Computed values

Ru2Al3 (I4/mmm) by PET-OMat-S (machine-learned potential) → volume of the conventional unit cell 138.4 Å³, number of atoms in the cell 10
SrRhPdSb2 (P4/nmm) by r2SCAN → volume of the unit cell 228.4 Å³, number of formula units Z 2, volume per atom 22.84 Å³
SiC3 (Cc) by PET-OMat-S (machine-learned potential) → unit cell volume 119.5 Å³, number of formula units Z 4
Ni3Al4 (C2/m) by PBE → volume of the unit cell (Z = 2) 202.8 Å³
YSc2AlN4 (Pmmm) by r2SCAN → conventional cell volume 91.99 Å³, number of atoms in the cell 8, volume per atom 11.50 Å³
Cs2PbF6 (P-3m1) by PET-MAD-S 1.6 (machine-learned potential) → cell volume V (Z = 1) 178.9 Å³
Ba2Cu2NiF12 (P-1) by r2SCAN+U → conventional cell volume 223.6 Å³, number of formula units Z 1
Sc2Al (P63/mmc) by PET-OMAD-S (machine-learned potential) → unit cell volume 123.9 Å³, number of atoms in the cell 6
orthorhombic niobium oxyphosphate by PBEsol → unit-cell volume (28 atoms) 409.8 Å³, volume per atom 14.63 Å³
ordered Cs0.75Rb0.25H (Pm-3m) by PBE+D4 → unit cell volume 243.7 Å³, number of atoms in the cell 8, volume per atom 30.46 Å³
HgMg2ZnSeTe3 (Amm2) by r2SCAN → volume of the unit cell 496.5 Å³, number of formula units Z 2
LiSn2As2 (R-3m) by optB88-vdW → unit cell volume (hexagonal axes) 361.8 Å³, number of formula units Z 3
anti-Ruddlesden-Popper Ca4Sb2O by r2SCAN+rVV10 → conventional cell volume (14 atoms) 352.8 Å³, volume per atom 25.20 Å³
BaMgHgSb2 (Pnma) by HSE06+D3 → cell volume 595.0 Å³, number of formula units Z 4
La2RuN4 (I4/mmm) by r2SCAN → unit cell volume (14 atoms) 193.5 Å³
AuS2Br (C222_1) by BEEF-vdW → volume of the unit cell 482.2 Å³, number of formula units Z 4